Calculated properties

Crystal & Symmetry & Theory & Share of the lattice thermal conductivity that is tunnelling between modes in r2SCAN with dispersion forces at 300 K [%] & Ratio of the best direction's lattice thermal conductivity to the worst's at 300 K by the Boltzmann equation in r2SCAN & Lattice thermal conductivity in its worst direction at 300 K by the Boltzmann equation in r2SCAN [W/(m K)] & Mean width of the phonons, as a share of their frequency, in r2SCAN with dispersion forces at 300 K [%] & Mean lattice thermal conductivity at 300 K by the Boltzmann equation in r2SCAN [W/(m K)] \\
\hline
Ba2Cu2ThTe5 & C2/m & Boltzmann equation in r2SCAN+rVV10 & 7.86 & 2.00 & 1.03 & 2.4 & 1.42 \\